First-principles data

N12 predicts that tetragonal ZrHfSi in P4/nmm has a lowest zone-center optical phonon frequency (negative if imaginary) of 105.0 cm^-1.
HSE12s+SOC predicts that Cs2Ag2TiS4 in C222 has a lowest zone-center optical phonon frequency (negative if imaginary) of 14.63 cm^-1.
rVV10 gives Sn4TiS4Se6 in P3m1 (+0.75% biaxial strain in the (0001) plane) a lowest zone-center optical phonon frequency (negative if imaginary) of -64.06 cm^-1.
PET-OMat-S (machine-learned potential) gives trigonal V2TaSiC4 in P3m1 (-2% isotropic strain within the (10-10) plane) a lowest zone-center optical phonon frequency (negative if imaginary) of 59.42 cm^-1.
GGA-PBEsol predicts that Pd2CuSn in I4/mmm (-1.5% biaxial strain in the (010) plane) has a lowest zone-center optical phonon frequency (negative if imaginary) of 100.8 cm^-1.
GGA-PBEsol gives rhombohedral Al4CdP4Te in R3m (uniaxial strain ∥ [11-20]: +2%, transverse dimensions constant) a lowest zone-center optical phonon frequency (negative if imaginary) of 30.04 cm^-1.
MACE-MPA-0 (machine-learned potential) predicts that hexagonal AlPdLa in P-6m2 has a lowest zone-center optical phonon frequency (negative if imaginary) of 86.31 cm^-1.
GGA-PBEsol gives Sc4GaN5 in I4/m a lowest zone-center optical phonon frequency (negative if imaginary) of 102.0 cm^-1, an ε∞ (isotropic average) of 10.67 and a directionally averaged long-wavelength refractive index of 3.267.
PET-OMat-S (machine-learned potential) predicts that tetragonal Ni2RuCoSi4 in P4mm has a lowest zone-center optical phonon frequency (negative if imaginary) of 109.4 cm^-1.
PET-OMat-S (machine-learned potential) predicts that orthorhombic Ga2Ru in Fddd (under an applied pressure of 4.5 GPa) has a lowest zone-center optical phonon frequency (negative if imaginary) of 78.60 cm^-1.
GGA-PBEsol predicts that orthorhombic Ga2S3 in Imm2 has a lowest zone-center optical phonon frequency (negative if imaginary) of 77.45 cm^-1.
GFN1-xTB (tight binding) gives monoclinic Ga4NP2As in Cm a lowest zone-center optical phonon frequency (negative if imaginary) of 61.60 cm^-1.